DFT results

* Cd4 O1 Se3 in No. 215: Boltzmann equation in the hybrid HSE06 ratio of the best direction's lattice thermal conductivity to the worst's at 300 K by the Boltzmann equation in HSE06 1.00, lattice thermal conductivity in its worst direction at 300 K by the Boltzmann equation in HSE06 3.33 W/(m K), mean width of the phonons, as a share of their frequency, in HSE06 at 300 K 2.5 %, mean lattice thermal conductivity at 300 K by the Boltzmann equation in HSE06 3.33 W/(m K)